Formula; Space group; System; Functional; Remark; Result; experiment
CaLaMnFeO6; Pc; -; r2SCAN+U; -; "Curie temperature 171 K; mean-field transition temperature TMF 262 K; Weiss temperature 208 K; width of the magnon spectrum 82 meV; stiffness constant D in the magnon dispersion E = Dq² 60 meV Å²; exchange stiffness 1.7 pJ/m"; -
orthorhombic B2S4Sr; Cccm, orthorhombic; at 300 K; r²SCAN; -; "cubic-to-harmonic force ratio in percent at classical thermal displacements 16; four-phonon share of heat-carrying phonon scattering in per cent 6; coherence contribution to lattice thermal conductivity in percent 2"; -
cubic TbNiSb(100) on top of cubic SrTiO3(100), coincidence cell 2; -; -; r2SCAN+rVV10; -; "work of interfacial separation 1.72 J m-2; shortest distance across the interface 1.82 Å; interfacial dipole shift -0.142 eV"; -
corundum Al2O3; -; O vacancy (V_{O}) diffusion, q=+2; CCSD(T) embedded in RPA+; not checked against measurements; migration energy for a single jump over the third-shortest distance (2.73 Å) 1.93 eV; -
L12 NbRu3; -; Nb 3d level, reference: niobium, in space group 229; r²SCAN; -; "binding energy with respect to EF 203.21 eV; core-level ΔEb 0.91 eV; initial-state contribution to the core-level shift 0.75 eV; final-state part of the XPS binding energy shift 0.16 eV"; -
Pd(111)/BaWO4(101) (scheelite structure) stack; -; -; r2SCAN+rVV10; this method failed a lab check: a work of adhesion's change between two substrates; "work of separation (WoS) 0.66 J m-2; min(W_sep, 2γ_metal) 0.66 J m-2; contact angle θ 131 degrees"; -
YZnSn; P63/mmc; Pb substituting for Sn, 1 in 12; LDA; doubtful: it includes the strain energy of another functional's geometry; substitution energy 0.36 eV; -
orthorhombic HfO8SiTi2; Imm2, orthorhombic; -; TASK; -; calculated electronic band gap 2.73 eV; -
cubic InP(111)B on top of rhombohedral Sb2TeSe2(0001); -; -; r2SCAN+rVV10; -; "work of interfacial separation 0.43 J m-2; shortest distance across the interface 3.19 Å"; -
tetragonal La2NiO6Sn; P4/mmm, tetragonal; at 1.5 GPa; LDA; -; total magnetic moment per atom 0.06 μ_B/atom; -
Ca2TiTaO6; P21/m; -; r2SCAN+U; -; total magnetic moment per atom 0.00 μ_B/atom; -
tetragonal AgAlSe4Sn; I-4, tetragonal; -; r2SCAN+rVV10; -; atomic volume 26.7 Å³/atom; -
rhombohedral AlAsSeZn; R3m, rhombohedral; -; derived from AMSET without the carriers' screening of phonons (r2SCAN's bands fitted to HSE06's, with spin-orbit coupling), and from the phonons' Boltzmann equation (r2SCAN); -; dimensionless figure of merit at 600 K, optimised over electron concentration, with the phonon thermal conductivity scaled from 300 K 0.0428; -
tetragonal BaFGaO4Sr2; I4/mcm, tetragonal; free carriers (electrons); r2SCAN with spin–orbit coupling; -; "thermoelectric power at 600 K and a carrier density of 1e+18 cm⁻³ -469 uV/K; thermoelectric power at 600 K and a carrier density of 1e+19 cm⁻³ -274 uV/K; thermoelectric power at 600 K and a carrier density of 1e+20 cm⁻³ -108 uV/K"; -
In0.8125Ga0.1875As0.4375Sb0.5625/AlSb interface on GaSb(110); -; -; HSE06 with spin–orbit coupling; -; "electron barrier from the first layer into the second layer 0.960 eV; calculated Eg(second layer) 1.433 eV"; -
hexagonal GeMgSc; P-62m, hexagonal; -; r²SCAN; -; "spontaneous magnetization 0.19 T; spin polarization at the Fermi level 41 %"; -
Ba3PaF10; Cmcm; -; r²SCAN; -; atomic volume 16.9 Å³/atom; -
Zn2PtO4; Imma; at 600 K; r²SCAN; -; "upper cut-off frequency enclosing 50% of the integrated spectral thermal conductivity κ(ω) for 100 nm grains 74 cm⁻¹; upper cut-off frequency enclosing 90% of the integrated spectral thermal conductivity κ(ω) for 100 nm grains 231 cm⁻¹"; -
Cr2GeO5; P21/c; -; r2SCAN+U; -; energy above the lowest-energy combination of other phases 1 meV/atom; -
monoclinic CrO8S2; C2/m, monoclinic; -; r2SCAN+U+rVV10; -; "chromium electric field gradient (Vzz) -4.48 ×10²¹ V/m²; quadrupole asymmetry parameter for chromium 0.57; absolute value of eQV_zz/h at the chromium nucleus 16.3 MHz; highest-frequency Cr NQR line 8.56 MHz; sulfur electric field gradient (Vzz) -5.18 ×10²¹ V/m²; quadrupole asymmetry parameter for sulfur 0.04"; -
monticellite (CaMgO4Si); Pnma, orthorhombic; -; rev-vdW-DF2; -; "polycrystalline shear modulus G 56.3 GPa; isotropic modulus of elasticity E 143 GPa; isotropic Poisson ratio ν 0.273; C11 149 GPa; C12 75.6 GPa; C13 58.9 GPa"; shear modulus 55.2 GPa (monticellite (olivine), single crystal, 298 K, isotropic average)
monoclinic ClOPa; C2/m, monoclinic; -; r2SCAN+rVV10; -; "hole density-of-states effective mass 13 m0; effective density of states at the valence band edge at 300 K 1.2e+21 cm⁻³; spacing between the uppermost valence band and the next one of like spin 0.00 eV"; -
hexagonal AsCoSc; P-62m, hexagonal; -; r²SCAN; -; "absolute value of eQV_zz/h at the cobalt nucleus 1.63 MHz; highest-frequency Co NQR line 0.349 MHz"; -
BaPtBi; P63/mmc; -; r²SCAN; -; "mean-field transition temperature TMF 38 K; Weiss temperature 38 K"; -